## SnPSe3 in P21/c
DFT (PBE) results
direction-averaged hole mass m$_{h}$ (harmonic mean): 0.826 mₑ

## rhombohedral Mg$_{2}$AsI in R3m
WC results
direction-averaged hole mass m$_{h}$ (harmonic mean): 0.304 mₑ

## wurtzite BeO in P63mc
DFT-LDA results
direction-averaged hole mass m$_{h}$ (harmonic mean): 1.053 mₑ

## B6N3AsP2 in P31m
DFT (PBE) results
direction-averaged hole mass m$_{h}$ (harmonic mean): 0.385 mₑ
Voigt–Reuss–Hill shear modulus: 162.9 GPa
E$_{Hill}$: 385.5 GPa
highest zone-center phonon frequency of the computed cell: 958.0 1/cm
enthalpy of mixing ΔH$_{mix}$ from the P3m1 end members B$_{2}$NP and B$_{2}$NAs: 0.017 meV/atom
isotropic Poisson ratio (VRH): 0.183

## rutile SnO$_{2}$ in P4$_{2}$/mnm, +2.25% (001) biaxial strain, out-of-plane dimension fixed
mBJ results
direction-averaged hole mass m$_{h}$ (harmonic mean): 1.734 mₑ

## tetragonal scandium aluminum nitride (ScAl$_{2}$N$_{3}$) in I$\bar{4}$m2
DFT (PBE) results
remark: doubtful
direction-averaged hole mass m$_{h}$ (harmonic mean): 1.806 mₑ

## tetragonal yttrium gallium nitride (YGaN$_{2}$) in P$\bar{4}$m2, under biaxial strain of -2% in the (001) plane
DFT-LDA results
direction-averaged hole mass m$_{h}$ (harmonic mean): 1.313 mₑ

## orthorhombic Mg$_{4}$H$_{5}$F$_{3}$ in Imm2
DFT (PBE) results
direction-averaged hole mass m$_{h}$ (harmonic mean): 1.353 mₑ
enthalpy of mixing ΔH$_{mix}$ from the P42/mnm end members MgF$_{2}$ and MgH$_{2}$: 21.50 meV/atom

## tetragonal CsBrF in I4/mmm, +1.5% (001) biaxial strain, out-of-plane dimension fixed
DFT (PBEsol) results
remark: doubtful
direction-averaged hole mass m$_{h}$ (harmonic mean): 2.895 mₑ

## rock-salt CsF, -3% (001) biaxial strain, out-of-plane dimension fixed
GLLB-SC results
remark: doubtful
direction-averaged hole mass m$_{h}$ (harmonic mean): 1.048 mₑ

## trigonal magnesium zinc selenide (MgZnSe$_{2}$) in P3m1
DFT (PBEsol) results
direction-averaged hole mass m$_{h}$ (harmonic mean): 0.334 mₑ
Voigt–Reuss–Hill shear modulus: 18.99 GPa
E$_{Hill}$: 51.11 GPa
elastic constant C$_{11}$: 82.38 GPa
elastic constant C$_{12}$: 43.80 GPa

## c-BN, under biaxial strain of -1% in the (001) plane
BLYP results
direction-averaged hole mass m$_{h}$ (harmonic mean): 0.539 mₑ
elastic strain energy: 3.621 meV/atom
mean in-plane stress σ$_{∥}$ (positive = tensile): -8.978 GPa

## T2-Al$_{2}$MgC$_{2}$, +1.6% (11$\bar{2}$0) biaxial strain, out-of-plane dimension fixed
SCAN results
remark: doubtful
direction-averaged hole mass m$_{h}$ (harmonic mean): 0.609 mₑ

## trigonal calcium aluminum carbide (CaAl$_{2}$C$_{2}$) in P$\bar{3}$m1
DFT (PBE) results
direction-averaged hole mass m$_{h}$ (harmonic mean): 0.475 mₑ

## antifluorite Na2S in Fm-3m, at 4 GPa
DFT (PBE) results
remark: doubtful
direction-averaged hole mass m$_{h}$ (harmonic mean): 0.989 mₑ

## YScAlN3 in P3m1
RPBE results
direction-averaged hole mass m$_{h}$ (harmonic mean): 0.434 mₑ

## trigonal HfSiC$_{2}$ in P3m1
DFT (PBEsol) results
remark: doubtful
direction-averaged hole mass m$_{h}$ (harmonic mean): 0.970 mₑ

## cubic lithium arsenide (Li$_{3}$As) in Fm$\bar{3}$m, in the Li$_{3}$Sb lattice
rSCAN results
direction-averaged hole mass m$_{h}$ (harmonic mean): 0.318 mₑ

## rhombohedral cadmium zinc gallium oxide (CdZn$_{2}$Ga$_{2}$O$_{6}$) in R3m, in the CdZn$_{2}$In$_{2}$O$_{6}$ lattice
r2SCAN meta-GGA results
remark: doubtful
direction-averaged hole mass m$_{h}$ (harmonic mean): 1.050 mₑ

## tetragonal CsAuBr3 perovskite in I4/mmm
r2SCAN+D4 results
direction-averaged hole mass m$_{h}$ (harmonic mean): 0.141 mₑ

## Sc4AsN3 in Cm
DFT (PBEsol) results
direction-averaged hole mass m$_{h}$ (harmonic mean): 0.946 mₑ

## wurtzite BP, +2.4% (11$\bar{2}$0) biaxial strain, out-of-plane dimension fixed
DFT (PBEsol) results
direction-averaged hole mass m$_{h}$ (harmonic mean): 0.360 mₑ
elastic strain energy: 18.28 meV/atom
mean in-plane stress σ$_{∥}$ (positive = tensile): 10.12 GPa

## K6NbVSe8 in R3
DFT (PBE) results
direction-averaged hole mass m$_{h}$ (harmonic mean): 1.204 mₑ

## monoclinic magnesium zinc oxide (MgZnO$_{2}$) in Pm, under biaxial strain of +2% in the (010) plane
DFT (PBEsol) results
direction-averaged hole mass m$_{h}$ (harmonic mean): 0.869 mₑ
elastic strain energy: 5.112 meV/atom
mean in-plane stress σ$_{∥}$ (positive = tensile): 3.699 GPa

## cubic CdTe, +3.6% (001) biaxial strain, out-of-plane dimension fixed
PW91 results
direction-averaged hole mass m$_{h}$ (harmonic mean): 0.111 mₑ
lab value: unstrained CdTe (F-43m): hole mass 0.72 m_e

## monoclinic In$_{8}$Te$_{2}$Se$_{3}$S$_{3}$ in Pm
PBE+D3(BJ) results
direction-averaged hole mass m$_{h}$ (harmonic mean): 0.171 mₑ

## gamma-CuBr in F$\bar{4}$3m, +2% (111) biaxial strain, out-of-plane dimension fixed
DFT (PBE) results
direction-averaged hole mass m$_{h}$ (harmonic mean): 0.415 mₑ
elastic strain energy: 4.165 meV/atom
lab value: unstrained CuBr (F-43m): hole mass 1.4 m_e (from emission band temperature shift, exciton-electron collision emission)

## monoclinic AlNbO4 in C2/m, +5.4% shear strain between [001] and [010]
DFT (PBEsol) results
remark: doubtful
direction-averaged hole mass m$_{h}$ (harmonic mean): 2.737 mₑ

## cubic BAs in F$\bar{4}$3m, under 10 GPa pressure
DFT (PBEsol) results
direction-averaged hole mass m$_{h}$ (harmonic mean): 0.232 mₑ

## Al4PAs3 in R3m
DFT (PBEsol) results
direction-averaged hole mass m$_{h}$ (harmonic mean): 0.264 mₑ
Voigt–Reuss–Hill shear modulus: 40.86 GPa
E$_{Hill}$: 103.9 GPa
elastic constant C$_{11}$: 138.0 GPa
elastic constant C$_{12}$: 48.66 GPa

## rock-salt BaS in Fm-3m, -1.5% biaxial strain in the (111) plane
RPBE results
direction-averaged hole mass m$_{h}$ (harmonic mean): 0.624 mₑ

## rock-salt AgCl
r2SCAN meta-GGA results
direction-averaged hole mass m$_{h}$ (harmonic mean): 0.713 mₑ